First-principles data

NASICON-type AgSn2(PO4)3
functional: r2SCAN
average ion-clamped dielectric constant: 2.81